{"compound": "CsGeVF6", "space_group": "P1", "method": "r²SCAN+U", "field gradient Vzz (Cs) [×10²¹ V/m²]": -4.48, "field gradient's asymmetry (Cs)": 0.32, "quadrupole coupling size (Cs) [MHz]": 0.372, "highest NQR line (Cs) [MHz]": 0.079, "field gradient Vzz (Ge) [×10²¹ V/m²]": -16.3, "field gradient's asymmetry (Ge)": 0.21}
{"compound": "Cd4SSe3", "space_group": "Pm", "system": "+1.6% (001) biaxial strain, out-of-plane dimension fixed", "method": "DFT (PBEsol)", "calculated band gap [eV]": 0.53}
{"compound": "Y5GeSi2", "space_group": "I4/mcm", "method": "r2SCAN meta-GGA", "density [g/cm³]": 4.86}
{"compound": "YIrF6", "space_group": "R-3", "method": "r2SCAN meta-GGA", "bulk over shear modulus": 1.04, "longitudinal sound speed [km/s]": 2.59, "transverse sound speed [km/s]": 1.68, "mean sound speed [km/s]": 1.85, "Debye temperature [K]": 223, "minimum lattice thermal conductivity [W/(m K)]": 0.55}
{"compound": "Au(111) on TiO2(101) (rutile structure)", "method": "r²SCAN+rVV10 with HSE06 band edges", "electron barrier [eV]": 0.717, "measured": "Au on TiO2: Schottky barrier for electrons = 1.1 eV (approximate)"}
{"compound": "hexagonal dihafnium sulfide (10-10)/cubic aluminum phosphide (111)A stack", "method": "r²SCAN+rVV10 with HSE06 band edges", "remark": "this method failed a lab check: a barrier's change between two metals on one substrate", "electron barrier [eV]": 0.48, "hole barrier [eV]": 1.79}
{"compound": "YNiAl5", "space_group": "P4/mmm", "system": "Hf(Y) defect, 16.7% Hf substitution", "method": "DFT (PBEsol)", "density of states within about 0.4 eV of the Fermi level [states/eV per atom]": 0.336}
{"compound": "Rb3LuSi2O7", "space_group": "P63/mmc", "method": "r2SCAN meta-GGA", "electron effective mass [electron masses]": 0.55}
{"compound": "Li3TaO4", "space_group": "Pmn21", "method": "PBE0", "magnetic moment [μB per atom]": 0.00}
{"compound": "HfMoSb4", "space_group": "Cm", "system": "neutral Mo-on-Hf antisite, 48-atom cell, from the pure elements", "method": "r²SCAN+D3(BJ)", "formation energy [eV]": 1.72}
{"compound": "Ba4PoTe3", "space_group": "Pm-3m", "method": "HSE06 hybrid DFT", "formation energy [eV per atom]": -1.99}
{"compound": "Cs4TlCa3F12", "space_group": "Im-3m", "method": "r2SCAN meta-GGA", "electrons per atom (filled shells, Cs 5p)": 5.9, "band centre from the valence band top (filled shells, Cs 5p) [eV]": -7.59, "electrons per atom (filled shells, Tl 6s)": 1.2, "band centre from the valence band top (filled shells, Tl 6s) [eV]": -3.86, "electrons per atom (filled shells, Tl 6p)": 0.5, "band centre from the valence band top (filled shells, Tl 6p) [eV]": -5.26}
{"compound": "half-Heusler LiInGe", "method": "r2SCAN meta-GGA", "states at the Fermi level per eV per atom of its element (In 5s)": 0.00, "states at the Fermi level per eV per atom of its element (In 5p)": 0.00, "states at the Fermi level per eV per atom of its element (Ge 4s)": 0.00, "states at the Fermi level per eV per atom of its element (Ge 4p)": 0.003}
{"compound": "Ti2Ag", "space_group": "I4/mmm", "system": "-1% axial strain in the [100] direction", "method": "GAM", "lowest optical phonon at the zone centre (negative if imaginary) [cm⁻¹]": 131.8}
{"compound": "ScAlN2", "space_group": "P4/mmm", "method": "SCAN", "volume [Å³ per atom]": 10.0}
{"compound": "Mn3O4F2", "space_group": "P1", "method": "r²SCAN+U shifted to the HSE06 gap", "calculated onset above band gap [eV]": 0.29, "onset of direct absorption at 10 per μm [eV]": 1.83, "direct absorption at 589 nm [per μm]": 12, "efficiency of an ideal solar cell 0.5 μm thick by direct absorption [%]": 22.7}
{"compound": "ZrNbFe2P2", "space_group": "Pmn21", "system": "+3% shear strain between [001] and [010]", "method": "mTASK", "remark": "doubtful: the average over energy may be far from the value at the Fermi level itself, and can even change the other way", "density of states within about 0.4 eV of the Fermi level [states/eV per atom]": 0.533}
{"compound": "MgTiV(PO4)3", "space_group": "R3c", "method": "r²SCAN+U", "volume [Å³ per atom]": 12.0}
{"compound": "BaSr3Mg2", "space_group": "P4mm", "method": "r2SCAN meta-GGA", "elastic constant (C11) [GPa]": 26.3, "elastic constant (C12) [GPa]": 8.1, "elastic constant (C13) [GPa]": 11.7, "elastic constant (C33) [GPa]": 22.2, "elastic constant (C44) [GPa]": 12.8, "elastic constant (C66) [GPa]": 14.0}
{"compound": "LaAgBiO", "space_group": "P4/nmm", "method": "r2SCAN meta-GGA", "shear modulus [GPa]": 22.4, "Young's modulus [GPa]": 60.0, "Poisson ratio": 0.34, "density [g/cm³]": 8.33, "hydrostatic bulk modulus [GPa]": 60.1, "universal anisotropy index": 2.7}
{"compound": "MgZr3", "space_group": "P4/mmm", "method": "r2SCAN meta-GGA", "interband ε2 (0.5 eV)": 58, "interband ε2 (0.75 eV)": 47, "interband ε2 (1 eV)": 48, "interband ε2 (1.25 eV)": 39, "interband ε2 (1.5 eV)": 33, "interband ε2 (2 eV)": 21}
{"compound": "BaCuO2", "space_group": "Cmcm", "method": "r2SCAN meta-GGA", "energy above hull [meV/atom]": 21, "cohesive energy [eV/atom]": 4.75, "density [g/cm³]": 5.97}
{"compound": "HgCd2S3", "space_group": "Cc", "system": "electron carriers", "method": "HSE06 + SOC", "Seebeck coefficient at 300 K (doping 1e+18 per cm³) [μV/K]": -244, "Seebeck coefficient at 300 K (doping 1e+19 per cm³) [μV/K]": -89, "Seebeck coefficient at 300 K (doping 1e+20 per cm³) [μV/K]": -24}
{"compound": "Ru on ZnS(001)", "method": "r²SCAN with HSE06 band edges", "remark": "this method failed a lab check: a barrier's change between two contacts on one III–V crystal; this method failed a lab check: a barrier's change between two nitrides or other such compounds on Si or Ge", "electron barrier [eV]": 1.37, "hole barrier [eV]": 1.99}